Calculated properties

We ran OFR2 on InFe4Ti (F-43m, no. 216) (remark: doubtful) and found that its total spin moment is 6.27 μB/formula unit. When V4Si (R-3c, no. 167) is calculated with r²SCAN, the total spin moment is 0.00 μB/formula unit. When AlRu4Ge5 (Amm2, no. 38) is calculated with SCAN (remark: another spin order may be lower), the total spin moment is 2.14 μB/formula unit. We ran HSE06 on PbCoIrO6 (P-31m, no. 162) (remark: another spin order may be lower) and found that its total spin moment is 1.24 μB/formula unit. We ran MS-PBEl on AlCoRuNb (F-43m, no. 216) (remark: other calculations of this phase find no net moment) and found that its total spin moment is 1.00 μB/formula unit. We ran PBEsol on InNiRbCl6 (P312, no. 149) and found that its total spin moment is 2.00 μB/formula unit. We ran r2SCAN+U on CuCsO (Cmce, no. 64) and found that its total spin moment is 0.00 μB/formula unit. When SnTi2Sb3 (Fmm2, no. 42) is calculated with r²SCAN, the total spin moment is 0.00 μB/formula unit. We ran r²SCAN on Ni3CoP8 (R-3, no. 148) and found that its total spin moment is 0.00 μB/formula unit. When CoCs5Cl4F4 (Cmmm, no. 65) is calculated with r²SCAN (remark: the magnetic order is undecided), the total spin moment is 4.00 μB/formula unit. We ran TASK on Co2Fe5 (C2/m, no. 12) and found that its total spin moment is 17.33 μB/formula unit. When MnTaGe (P-62m, no. 189) is calculated with r²SCAN (remark: the magnetic order is undecided), the total spin moment is 0.8 μB/formula unit.